Formula	Space group	Method	Result
Ga3SbAs2	#156	PET-OMat-S (machine-learned potential)	volume of the conventional unit cell (6 atoms) 155.3 Å³
La6RhCo2 intermetallic	#162	r²SCAN+rVV10	unit-cell volume 283.6 Å³; number of atoms in the cell 9; volume per atom 31.51 Å³
vanadium niobium carbide V3NbC4	#123	GGA-PBE	volume of the conventional unit cell 77.55 Å³; number of atoms in the cell 8
NaAuGeSe2	#13	MACE-MPA-0 (machine-learned potential)	cell volume V (10 atoms) 265.9 Å³